Cu3Au-type Pt3Sn ((001) biaxial strain, ε = +1%) was studied in hybrid DFT (HSE06), where its density of states within about 0.2 eV of the Fermi level equals 0.217 states/eV per atom, its mean Fermi velocity equals 3.797 10⁵ m/s, its energy relative to the unstrained cell equals 2.313 meV/atom and its mean in-plane stress, positive in tension equals 2.250 GPa.